r²SCAN+rVV10 gives BrK3O [P4/mbm, tetragonal] a hole mass (in the ab plane) of 1.9 m_e and a hole mass (along c) of 2.1 m_e.